Calculated properties

Q: What does GFN1-xTB (tight binding) give for NbMoS₄ (space group P2/m)?
A: The unit cell volume (6 atoms) is 102.2 Å³ and the volume per atom is 17.03 Å³.

Q: What does PET-OMAD-S (machine-learned potential) give for Ti₂SnN (space group P6₃/mmc)?
A: The unit cell volume (Z = 2) is 112.0 Å³ and the volume per atom is 14.00 Å³.

Task: estimate the HSE06 result for PdSbAs (space group Pmn21).
Answer: volume of the unit cell 125.7 Å³ and number of formula units Z 2

Q: What does PBEsol give for Au5CoCu4Bi2 (space group Cm) (remark: not the ground state)?
A: The cell volume (24 atoms) is 405.0 Å³.

Q: What does PBEsol give for La₆GeBi₂ (space group Amm2)?
A: The unit cell volume is 563.1 Å³, the number of atoms in the cell is 18 and the volume per atom is 31.29 Å³.

Task: estimate the rMS-RPBEl result for ScAgCuAl (space group F4̄3m).
Answer: cell volume V (16 atoms) 263.2 Å³

Task: estimate the r2SCAN result for Ir₂NbGa (space group P4/nmm).
Answer: unit cell volume (Z = 2) 122.4 Å³

Q: What does r²SCAN+rVV10 give for Cu₂CdSiTeSe₃ (space group Cm)?
A: The cell volume (16 atoms) is 374.2 Å³ and the volume per atom is 23.39 Å³.